Computed values

YRb2CsI6 (No. 146), Te_I defect (site 1 of 2), 1 in 18 by HSE06 → substitution energy E_sub 2.17 eV
CuHg2BSe4 (I-4), Cd substituting for Cu, 1 in 5 by PBEsol+D3 (remark: doubtful: it includes the strain energy of another functional's geometry) → substitution energy E_sub 0.02 eV
L12 Cu3Au (No. 221), Si_Cu defect, 1 in 24 by r2SCAN → substitution energy E_sub 0.22 eV
BiScK2Te4 (No. 10), Pb_Bi defect, 1 in 4 by HSE06 (remark: doubtful: it includes the strain energy of another functional's geometry) → substitution energy E_sub 0.56 eV
Pd2Si (No. 157), W_Pd defect (4-fold site), 1 in 18 by PBEsol → substitution energy E_sub 3.04 eV
Al8Sc3La (No. 156), Nb_Sc defect (next to 12 Al, 1 La and 3 Sc), 1 in 9 by r2SCAN+SOC (remark: doubtful: it includes the strain energy of another functional's geometry) → substitution energy E_sub 0.74 eV
ZnTi2N (No. 194), vanadium-for-Ti substitution, 1 in 16 by BEEF-vdW (remark: doubtful: it includes the strain energy of another functional's geometry) → substitution energy E_sub 0.76 eV
WMo9Ge4Si2 (P1), Sn substituting for Si (next to 10 Mo), 1 in 4 by HSE06 → substitution energy E_sub 1.95 eV
TaHf3Sc4N8 (No. 166), O_N defect (next to 3 Hf and 3 Sc), 1 in 16 by r2SCAN → substitution energy E_sub -1.48 eV
Ta2Se (No. 129), Mg_Ta defect (13-fold site), 1 in 16 by HSE06+D3(BJ) (remark: doubtful: it includes the strain energy of another functional's geometry) → substitution energy E_sub -0.18 eV
Sn2Mg2Sr (No. 67), Ge_Sn defect (4-fold site), 1 in 12 by PBEsol → substitution energy E_sub 0.17 eV
Gd3MgO (No. 166), Cd_Mg defect, 1 in 6 by PBEsol → substitution energy E_sub -0.63 eV
Ti12AgIn3 (P4/mmm), Pb substituting for In (site 2 of 2), 1 in 6 by PBEsol → substitution energy E_sub 0.28 eV
2H-NiAgO2 (No. 194), Co_Ag defect, 1 in 8 by PBEsol (remark: doubtful) → substitution energy E_sub -0.13 eV
TaTiO4 (No. 35), Zr_Ti defect (site 2 of 3), 1 in 6 by HSE06 (remark: doubtful: it includes the strain energy of another functional's geometry) → substitution energy E_sub 0.06 eV
Zn8S3Se3Te2 (No. 156), Sb_Te defect (site 1 of 2), 1 in 6 by r2SCAN → substitution energy E_sub 1.40 eV
orthorhombic perovskite NbKO3, Ca_K defect, 1 in 6 by HSE06 (remark: doubtful: it includes the strain energy of another functional's geometry) → substitution energy E_sub -1.65 eV
Sn3AlCu4La2 (No. 21), In_Sn defect (4-fold site), 1 in 9 by MACE-MPA-0 (machine-learned potential) → substitution energy E_sub 0.35 eV
Zn5CuIr2 (No. 139), Rh_Ir defect, 1 in 8 by r2SCAN+D3(BJ)-ATM+SOC (remark: doubtful: it includes the strain energy of another functional's geometry) → substitution energy E_sub -0.61 eV
CrB-type ScSi, Ir_Si defect, 1 in 14 by r2SCAN+D3(BJ)-ATM → substitution energy E_sub 0.15 eV
rock-salt YP (No. 225), Te_P defect, 1 in 16 by WC (remark: doubtful: it includes the strain energy of another functional's geometry) → substitution energy E_sub 0.28 eV
Bi2Sr2O5 (No. 14), Cd_Bi defect, 1 in 8 by PET-MAD-S 1.6 (machine-learned potential) → substitution energy E_sub 1.60 eV
Hf3TiS4Se4 (P-3m1), N substituting for S (site 2 of 2), 1 in 12 by PET-MAD-S 1.6+D3(BJ) (machine-learned potential) → substitution energy E_sub 1.52 eV
NbRu3Si2 (P4/mmm), Ta substituting for Nb, 1 in 4 by r2SCAN+D3(BJ) → substitution energy E_sub -0.13 eV